Calculated properties

When V3Ga2N (P4132) is calculated with DFT-r2SCAN, the energy above hull is 5 meV/atom, the cohesive energy is 4.77 eV/atom, the states at Fermi level is 0.45 per eV per atom, the unenhanced Sommerfeld coefficient is 6.42 mJ/(mol K²) and the density is 7.22 g/cm³. Measurements on it find a density of 7.01 g/cm³ (cubic, calculated from lattice parameter).

We ran DFT-r2SCAN on Sc8AsP3Te3 (R-3m) and found that its energy above hull is 82 meV/atom, its cohesive energy is 4.90 eV/atom, its states at Fermi level is 0.50 per eV per atom, its unenhanced Sommerfeld coefficient is 17.7 mJ/(mol K²), its density is 4.42 g/cm³ and its formation energy with spin-orbit coupling is -1.428 eV/atom.

When ilmenite-type NbLiO3 is calculated with DFT-r2SCAN, the isochoric heat capacity (50 K) is 10.5 J/(mol K), the isochoric heat capacity (100 K) is 36.5 J/(mol K), the isochoric heat capacity (200 K) is 74.5 J/(mol K), the isochoric heat capacity (298 K) is 94.5 J/(mol K), the isochoric heat capacity (600 K) is 115.0 J/(mol K) and the isochoric heat capacity (1000 K) is 121.0 J/(mol K). In experiments on NbLiO3 (hexagonal, R3c), the heat capacity is 93 J/(mol K) (single crystal).

When Sc2PAs (R-3m) is calculated with DFT-r2SCAN, the lowest optical phonon at the zone centre (negative if imaginary) is 189.6 cm⁻¹, the mean linear thermal expansion coefficient at 300 K is 9.612 10⁻⁶/K, the thermal expansion coefficient across the c axis at 300 K is 9.723 10⁻⁶/K, the thermal expansion coefficient along the c axis at 300 K is 9.391 10⁻⁶/K, the mean Grüneisen parameter at 300 K is 1.456 and the heat capacity at constant pressure at 300 K is 92.12 J/(mol K).

When Pd5SrAs2 (Immm) is calculated with DFT-r2SCAN, the energy above hull is 13 meV/atom, the cohesive energy is 4.13 eV/atom, the states at Fermi level is 0.67 per eV per atom, the unenhanced Sommerfeld coefficient is 12.64 mJ/(mol K²) and the density is 8.81 g/cm³.

When Au2CaBaSb2 (P-3m1) is calculated with r²SCAN+rVV10, the energy above hull is 0.0 meV/atom, the cohesive energy is 3.94 eV/atom, the states at Fermi level is 0.04 per eV per atom, the unenhanced Sommerfeld coefficient is 0.48 mJ/(mol K²), the density is 8.18 g/cm³ and the formation energy with spin-orbit coupling is -0.995 eV/atom.

We ran DFT-r2SCAN on glassy Ni60Fe13B12Si10Cr5 (remark: a learned potential made the glass) and found that its vibrational entropy at 300 K is 3.19 k_B per atom and its zero-point energy is 45.0 meV/atom.

When IrMnTi2 (P4/mmm) is calculated with DFT-r2SCAN, the energy above hull is 37 meV/atom, the cohesive energy is 5.58 eV/atom, the states at Fermi level is 0.20 per eV per atom, the unenhanced Sommerfeld coefficient is 1.88 mJ/(mol K²), the density is 10.2 g/cm³ and the formation energy with spin-orbit coupling is -0.646 eV/atom.

We ran PBEsol+DMFT on FeMnSi8 (Cmmm) and found that its electronic heat capacity coefficient γ is 20.54 mJ/(mol K²).

When Sr3Ru2Ge7 (Cmmm) is calculated with DFT-r2SCAN, the energy above hull is 139 meV/atom, the cohesive energy is 4.15 eV/atom, the states at Fermi level is 0.48 per eV per atom, the unenhanced Sommerfeld coefficient is 13.7 mJ/(mol K²) and the density is 6.25 g/cm³.

We ran DFT-r2SCAN on Cu2Ti3Hf2 (R3m) and found that its energy above hull is 87 meV/atom, its cohesive energy is 4.97 eV/atom, its states at Fermi level is 0.64 per eV per atom, its unenhanced Sommerfeld coefficient is 10.50 mJ/(mol K²), its density is 8.77 g/cm³ and its formation energy with spin-orbit coupling is -0.032 eV/atom.

When Sr3In3Sn2 (Cmcm) is calculated with DFT-r2SCAN, the energy above hull is 84 meV/atom, the cohesive energy is 2.97 eV/atom, the states at Fermi level is 0.50 per eV per atom, the unenhanced Sommerfeld coefficient is 9.44 mJ/(mol K²), the density is 5.55 g/cm³ and the formation energy with spin-orbit coupling is -0.589 eV/atom.

When inverse perovskite SnLa3N is calculated with r²SCAN+rVV10, the energy above hull is 0.0 meV/atom, the cohesive energy is 5.38 eV/atom, the states at Fermi level is 0.62 per eV per atom, the unenhanced Sommerfeld coefficient is 7.30 mJ/(mol K²), the density is 6.92 g/cm³ and the formation energy with spin-orbit coupling is -1.187 eV/atom.

We ran DFT-r2SCAN on Ga2CoZr (I4mm) and found that its energy above hull is 0.0 meV/atom, its cohesive energy is 4.54 eV/atom, its states at Fermi level is 0.47 per eV per atom, its unenhanced Sommerfeld coefficient is 4.40 mJ/(mol K²) and its density is 7.94 g/cm³.

When RhCo2Sc5 (I4/mcm) is calculated with DFT-r2SCAN, the energy above hull is 53 meV/atom, the cohesive energy is 4.76 eV/atom, the states at Fermi level is 0.70 per eV per atom, the unenhanced Sommerfeld coefficient is 13.12 mJ/(mol K²) and the density is 5.02 g/cm³.

When CuIr2Ni2 (P-1) is calculated with DFT-r2SCAN, the energy above hull is 58 meV/atom, the cohesive energy is 5.45 eV/atom, the states at Fermi level is 1.00 per eV per atom, the unenhanced Sommerfeld coefficient is 11.75 mJ/(mol K²), the density is 15.3 g/cm³ and the formation energy with spin-orbit coupling is 0.028 eV/atom.

When NbTaSi3C5 (P3m1) is calculated with PBEsol+DMFT, the electronic heat capacity coefficient γ is 10.43 mJ/(mol K²).

We ran r²SCAN+rVV10 on KGa2Cl7 (Pna21) and found that its isochoric heat capacity (50 K) is 103 J/(mol K), its isochoric heat capacity (100 K) is 164 J/(mol K), its isochoric heat capacity (200 K) is 213 J/(mol K), its isochoric heat capacity (298 K) is 231 J/(mol K), its isochoric heat capacity (600 K) is 244 J/(mol K) and its isochoric heat capacity (1000 K) is 248 J/(mol K).

We ran r²SCAN+rVV10 on Si0.77Mg0.23O1.04N0.49 glass (remark: a learned potential made the glass) and found that its vibrational entropy at 300 K is 1.55 k_B per atom and its zero-point energy is 101 meV/atom.

We ran DFT-r2SCAN on GaScO3 (C2/c) and found that its isochoric heat capacity (50 K) is 9.5 J/(mol K), its isochoric heat capacity (100 K) is 33.0 J/(mol K), its isochoric heat capacity (200 K) is 71.0 J/(mol K), its isochoric heat capacity (298 K) is 92.5 J/(mol K), its isochoric heat capacity (600 K) is 114.5 J/(mol K) and its isochoric heat capacity (1000 K) is 121.0 J/(mol K).

When ZrPrCl7 (P21/c) is calculated with PET-OMat, harmonic, at constant volume, on a structure that the potential relaxed and DFT didn't, the harmonic heat capacity at 298 K by a learned potential is 211.5 J/(mol K).

We ran DFT-r2SCAN on CaCuGa (Imm2) and found that its energy above hull is 0.0 meV/atom, its cohesive energy is 3.33 eV/atom, its states at Fermi level is 0.40 per eV per atom, its unenhanced Sommerfeld coefficient is 2.82 mJ/(mol K²) and its density is 4.93 g/cm³.

When ZnSiO3 (Pbca) is calculated with DFT-r2SCAN, the isochoric heat capacity (50 K) is 13.0 J/(mol K), the isochoric heat capacity (100 K) is 34.0 J/(mol K), the isochoric heat capacity (200 K) is 65.0 J/(mol K), the isochoric heat capacity (298 K) is 84.0 J/(mol K), the isochoric heat capacity (600 K) is 109.5 J/(mol K) and the isochoric heat capacity (1000 K) is 118.5 J/(mol K). Experiment gives ZnSiO3 (phase not stated) a heat capacity of 84.8 J/(mol K) (298 K).

We ran PBEsol+DMFT on A15 InNb3 (at 3 GPa) and found that its electronic heat capacity coefficient γ is 20.812 mJ/(mol K²).

We ran DFT-r2SCAN on AlRh2Ca2 (Immm) and found that its energy above hull is 5 meV/atom, its cohesive energy is 4.40 eV/atom, its states at Fermi level is 0.42 per eV per atom, its unenhanced Sommerfeld coefficient is 4.95 mJ/(mol K²) and its density is 5.09 g/cm³.

We ran PET-OMAD-S (machine-learned potential) on Al2RhTi (P-6m2) and found that its lowest optical phonon at the zone centre (negative if imaginary) is 129.9 cm⁻¹, its mean linear thermal expansion coefficient at 300 K is 12.94 10⁻⁶/K, its thermal expansion coefficient across the c axis at 300 K is 9.061 10⁻⁶/K, its thermal expansion coefficient along the c axis at 300 K is 20.69 10⁻⁶/K, its mean Grüneisen parameter at 300 K is 1.859 and its heat capacity at constant pressure at 300 K is 92.24 J/(mol K).

When VMoPd4 (Pmmm) is calculated with DFT-r2SCAN, the energy above hull is 10 meV/atom, the cohesive energy is 4.65 eV/atom, the states at Fermi level is 0.64 per eV per atom, the unenhanced Sommerfeld coefficient is 9.06 mJ/(mol K²) and the density is 10.85 g/cm³.

When Ca2MgPt3Zn4 (P-4m2) is calculated with DFT-r2SCAN, the energy above hull is 60 meV/atom, the cohesive energy is 3.56 eV/atom, the states at Fermi level is 0.35 per eV per atom, the unenhanced Sommerfeld coefficient is 8.1 mJ/(mol K²), the density is 8.41 g/cm³ and the formation energy with spin-orbit coupling is -0.656 eV/atom.

We ran DFT-r2SCAN on Mn3V2Zr (P4/mmm) and found that its energy above hull is 27 meV/atom, its cohesive energy is 4.29 eV/atom, its states at Fermi level is 0.58 per eV per atom, its unenhanced Sommerfeld coefficient is 8.16 mJ/(mol K²) and its density is 6.46 g/cm³.

When Au2FeZr5 (Pbam) is calculated with DFT-r2SCAN, the energy above hull is 77 meV/atom, the cohesive energy is 5.30 eV/atom, the states at Fermi level is 0.81 per eV per atom, the unenhanced Sommerfeld coefficient is 15.28 mJ/(mol K²), the density is 9.21 g/cm³ and the formation energy with spin-orbit coupling is -0.344 eV/atom.

When Rh5VMg2B2 (P4/mbm) is calculated with r²SCAN, quasi-harmonic to first order, at constant pressure, with the electrons' part, if any, the heat capacity at constant pressure at 300 K by r2SCAN is 223 J/(mol K).

We ran DFT-r2SCAN on Pt2MoGe2Si (Pmc21) and found that its energy above hull is 8 meV/atom, its cohesive energy is 5.36 eV/atom, its states at Fermi level is 0.20 per eV per atom, its unenhanced Sommerfeld coefficient is 2.88 mJ/(mol K²), its density is 11.78 g/cm³ and its formation energy with spin-orbit coupling is -0.442 eV/atom.